crystal & theory & remark & E [GPa] & average atomic coordination & mean bond length [Å] & formation energy per atom [eV per atom] & hydrostatic stress (compression positive) [GPa] \\
\hline
a-C51H49 (at.%, mass density 2.213 g cm⁻³) & r2SCAN+rVV10 & a learned potential made the glass & 250.488 & 3.738 & 1.495 & 0.177 & 27.248 \\